Computed values

- Ba2Pt4Sn3Bi (P-4m2): r²SCAN unit cell volume (Z = 1) 248.4 Å³, volume per atom 24.84 Å³
- WNbCo₆ (P4/mmm, no. 123): r²SCAN unit cell volume 91.81 Å³, number of atoms in the cell 8, volume per atom 11.48 Å³
- RhGa₃P₂ (Cmc2₁, no. 36): r2SCAN+rVV10 unit cell volume 393.8 Å³, number of atoms in the cell 24
- orthorhombic LaScO3 (Pnma): MACE-MPA-0+D3(BJ) (machine-learned potential) unit cell volume 265.2 Å³, number of atoms in the cell 20
- Sc₃LaB (Pm-3m, no. 221): LDA unit cell volume 106.6 Å³, number of atoms in the cell 5
- CaCoB (P4/nmm, no. 129): r2SCAN+rVV10 unit cell volume (6 atoms) 101.5 Å³
- C16H10CuF6N2O2 (P-1): r2SCAN+rVV10 unit cell volume 734.1 Å³, number of atoms in the cell 74
- Sb₇AsO₁₂ (R3m, no. 160): r²SCAN unit cell volume (hexagonal axes, 60 atoms) 1077 Å³, volume per atom 17.95 Å³
- ordered Sn₀.₁₂₅Ge₀.₈₇₅ (I-42m, no. 121): PBEsol unit cell volume (16 atoms) 312.1 Å³
- FeAg₆Cu₂ (Fmmm, no. 69): EAM (force field) unit cell volume 564.0 Å³, number of atoms in the cell 36
- WTlO4 (Cmmm): AM05 unit cell volume 173.3 Å³, number of atoms in the cell 12
- Mg2BeN2 (I4/mmm): r2SCAN+rVV10 unit cell volume (10 atoms) 140.3 Å³
- AuScTe₂ (P-3m1, no. 164): r2SCAN+rVV10 unit cell volume 102.0 Å³, number of atoms in the cell 4
- Li₂CdGeS₄ (Pmn2₁, no. 31): r²SCAN unit cell volume (Z = 2) 341.3 Å³
- NbWMo₄ (Cmm2, no. 35): SevenNet-l3i5 (machine-learned potential) unit cell volume 195.2 Å³, number of atoms in the cell 12
- Hf₄Pd₃Se (Amm2, no. 38): r²SCAN unit cell volume (16 atoms) 295.7 Å³
- CsMgBr₃ (R-3m, no. 166): SevenNet-0 (machine-learned potential) unit cell volume (hexagonal axes) 1523 Å³, number of formula units Z 9
- Fr2NiF4 (I4/mmm): r2SCAN+U unit cell volume 274.5 Å³, number of atoms in the cell 14
- ordered BaAuGe₀.₅Si₀.₅ (P-6m2, no. 187): r²SCAN unit cell volume (6 atoms) 166.4 Å³
- bcc SF₆: LDA unit cell volume (Z = 2) 174.7 Å³
- Er₂RhSi₃ (P6₃/mmc, no. 194): r²SCAN unit cell volume 443.0 Å³, number of atoms in the cell 24, volume per atom 18.46 Å³
- Sc3Sn (Pm-3m): r²SCAN unit cell volume 91.97 Å³, number of formula units Z 1, volume per atom 22.99 Å³
- In₃O₂(OH)₄F (P2₁, no. 4): HSE06+D3 unit cell volume 302.1 Å³, number of atoms in the cell 28
- YAl₈ (Pnma, no. 62): r²SCAN unit cell volume 1300 Å³, number of formula units Z 8
- Hf2AlN (Immm): r²SCAN unit cell volume (Z = 2) 125.7 Å³
- WPd6Al (P4/mmm): r²SCAN unit cell volume 117.5 Å³, number of formula units Z 1
- LuNi2O4 (Fd-3m): r²SCAN unit cell volume 626.6 Å³, number of formula units Z 8
- IrC (P6₃/mmc, no. 194): PBEsol unit cell volume (4 atoms) 39.77 Å³
- Mn₃O₄ (F-43m, no. 216): CHGNet 0.3.0 (machine-learned potential) unit cell volume 660.2 Å³, number of atoms in the cell 56, volume per atom 11.79 Å³
- Hg2SeTe (P3m1): Stillinger-Weber (force field) unit cell volume 123.3 Å³, number of atoms in the cell 4
- Hf2ZrC3 (I4/mmm): PET-OMat-S (machine-learned potential) unit cell volume 152.5 Å³, number of formula units Z 2, volume per atom 12.70 Å³
- Ag₂Pb (Fm-3m, no. 225): PBEsol unit cell volume 283.6 Å³, number of atoms in the cell 12, volume per atom 23.64 Å³